Calculated properties

Crystal & Symmetry & Functional & Result \\
\hline
CrSrRbF6 & Imma & r2SCAN+U & Vzz(Rb) 3.77 ×10²¹ V/m²; quadrupole asymmetry parameter for rubidium 0.54; absolute value of the nuclear quadrupole coupling constant of rubidium 12.2 MHz; frequency of the uppermost Rb NQR line 6.37 MHz; Vzz(Sr) 8.40 ×10²¹ V/m²; quadrupole asymmetry parameter for strontium 0.76 \\
Ag2IrLa5 & Pbam & DFT-r2SCAN & Vzz(Ag) 4.77 ×10²¹ V/m²; quadrupole asymmetry parameter for silver 0.57 \\
zinc gallate (ZnGa2O4) & Imma & DFT-r2SCAN & Vzz(Zn) 2.04 ×10²¹ V/m²; quadrupole asymmetry parameter for zinc 0.98; absolute value of the nuclear quadrupole coupling constant of zinc 6.01 MHz; frequency of the uppermost Zn NQR line 1.60 MHz \\
Nb2BS MAX phase & - & DFT-r2SCAN & Vzz(Nb) 1.29 ×10²¹ V/m²; quadrupole asymmetry parameter for niobium 0.00; absolute value of the nuclear quadrupole coupling constant of niobium 10.0 MHz; frequency of the uppermost Nb NQR line 1.67 MHz; Vzz(B) 0.24 ×10²¹ V/m²; quadrupole asymmetry parameter for boron 0.00 \\
InTi4C2As & P-6m2 & DFT-r2SCAN & Vzz(In) -24.2 ×10²¹ V/m²; quadrupole asymmetry parameter for indium 0.00; absolute value of the nuclear quadrupole coupling constant of indium 451 MHz; frequency of the uppermost In NQR line 75.2 MHz; Vzz(C) 0.21 ×10²¹ V/m²; quadrupole asymmetry parameter for carbon 0.00 \\
W2NbTaS8 & Pmm2 & r2SCAN+rVV10 & Vzz(Ta) -14.8 ×10²¹ V/m²; quadrupole asymmetry parameter for tantalum 0.15; absolute value of the nuclear quadrupole coupling constant of tantalum 1134 MHz; frequency of the uppermost Ta NQR line 243 MHz; Vzz(Nb) -5.77 ×10²¹ V/m²; quadrupole asymmetry parameter for niobium 0.01 \\
AgIn3Sn2S8 & R3m & DFT-r2SCAN & Vzz(Ag) -1.36 ×10²¹ V/m²; quadrupole asymmetry parameter for silver 0.00; Vzz(In) -3.00 ×10²¹ V/m²; quadrupole asymmetry parameter for indium 0.84; absolute value of the nuclear quadrupole coupling constant of indium 56.0 MHz; frequency of the uppermost In NQR line 8.77 MHz \\
EuAgBi & P63/mmc & r2SCAN+rVV10 & Vzz(Bi) -33.3 ×10²¹ V/m²; quadrupole asymmetry parameter for bismuth 0.00; absolute value of the nuclear quadrupole coupling constant of bismuth 340 MHz; frequency of the uppermost Bi NQR line 56.7 MHz \\